## IrZr [Cmcm]
DFT-r2SCAN results
theoretical band gap in the presence of spin-orbit coupling: 0.00 eV

## Ba0.9Sr0.1WO4 [I41/a], statistically disordered mixed crystal
DFT-HSE06 results
theoretical band gap in the presence of spin-orbit coupling: 6.26 eV
theoretical E_g (direct): 6.35 eV
theoretical band-gap bowing: 0.09 eV

## ReTcO6 [Fm-3m]
DFT-r2SCAN results
theoretical band gap in the presence of spin-orbit coupling: 0.00 eV

## Ta2Ba3S7 [Cmmm]
r²SCAN+rVV10 results
theoretical band gap in the presence of spin-orbit coupling: 0.00 eV

## La3PTe2 [Immm]
DFT-HSE06 results
theoretical band gap in the presence of spin-orbit coupling: 0.00 eV

## Al3Au2IrTiHf2 [Amm2]
DFT-r2SCAN results
theoretical band gap in the presence of spin-orbit coupling: 0.00 eV

## SnSr5Ge2 [I4/mcm]
DFT-r2SCAN results
theoretical band gap in the presence of spin-orbit coupling: 0.00 eV

## InZr5Sb3 [P63/mcm]
DFT-r2SCAN results
theoretical band gap in the presence of spin-orbit coupling: 0.00 eV

## Ti0.375Zr0.625O2 [P21/c], statistically disordered mixed crystal
DFT-HSE06 results
theoretical band gap in the presence of spin-orbit coupling: 4.36 eV

## CuGa0.125B0.875S2 [I-42d], random alloy
DFT-HSE06 results
theoretical band gap in the presence of spin-orbit coupling: 2.81 eV

## Pt5GaAs [P4/mmm]
DFT-r2SCAN results
theoretical band gap in the presence of spin-orbit coupling: 0.00 eV

## CuRh0.267Al0.733O2 [R-3m], statistically disordered mixed crystal
DFT-HSE06 results
theoretical band gap in the presence of spin-orbit coupling: 3.13 eV

## Bi4PtPd15 [P4/mmm]
DFT-r2SCAN results
theoretical band gap in the presence of spin-orbit coupling: 0.00 eV

## Y8SiTe3S3 [R-3m]
DFT-HSE06 results
theoretical band gap in the presence of spin-orbit coupling: 0.00 eV

## Ta5Sr5O17 [Pnnm]
DFT-r2SCAN results
theoretical band gap in the presence of spin-orbit coupling: 0.00 eV

## BiPt5Ni [P4/mmm]
DFT-r2SCAN results
theoretical band gap in the presence of spin-orbit coupling: 0.00 eV

## PtRhFe4 [Cmmm]
DFT-r2SCAN results
theoretical band gap in the presence of spin-orbit coupling: 0.00 eV

## GaS0.25Se0.75 [P63/mmc], statistically disordered mixed crystal
DFT-HSE06 results
theoretical band gap in the presence of spin-orbit coupling: 2.04 eV
theoretical E_g (direct): 2.10 eV
theoretical band-gap bowing: -0.04 eV

## AuLaSb [Cm]
r²SCAN+rVV10 results
theoretical band gap in the presence of spin-orbit coupling: 0.00 eV

## ordered Mg1.5Zn3.5Au [R-3m]
DFT-r2SCAN results
theoretical band gap in the presence of spin-orbit coupling: 0.00 eV

## BiPuO4 [I41/amd]
DFT-r2SCAN results
theoretical band gap in the presence of spin-orbit coupling: 0.00 eV

## GaY4CSb [Cmcm]
DFT-r2SCAN results
theoretical band gap in the presence of spin-orbit coupling: 0.00 eV

## ZrPdPt2 [P4/mmm]
DFT-r2SCAN results
theoretical band gap in the presence of spin-orbit coupling: 0.00 eV

## Ir2Sr3Sb4 [C2/m]
DFT-HSE06 results
theoretical band gap in the presence of spin-orbit coupling: 0.00 eV

## SnLa4SiTe2 [P2/m]
DFT-HSE06 results
theoretical band gap in the presence of spin-orbit coupling: 0.00 eV

## K4NdAc3S8 [R-3m]
r²SCAN+rVV10 results
remark: 4f levels left out
theoretical band gap in the presence of spin-orbit coupling: 2.87 eV

## Mg2Sb [I4/mmm]
DFT-r2SCAN results
theoretical band gap in the presence of spin-orbit coupling: 0.00 eV

## SrTiNbIr2 [I-4m2]
DFT-r2SCAN results
theoretical band gap in the presence of spin-orbit coupling: 0.00 eV

## IrRh3La2P4 [P-4m2]
DFT-r2SCAN results
theoretical band gap in the presence of spin-orbit coupling: 0.00 eV

## Mg3Hf2NbN6 [C2/m]
DFT-r2SCAN results
theoretical band gap in the presence of spin-orbit coupling: 0.00 eV

## BiLaS [I4/mmm]
DFT-HSE06 results
theoretical band gap in the presence of spin-orbit coupling: 0.00 eV

## Ba2CaIn2Bi4 [C2/m]
DFT-HSE06 results
theoretical band gap in the presence of spin-orbit coupling: 0.00 eV